DFT results

AgCuReCl6 [P21] by optB86b-vdW → volume of the unit cell (18 atoms) 405.0 Å³, volume per atom 22.50 Å³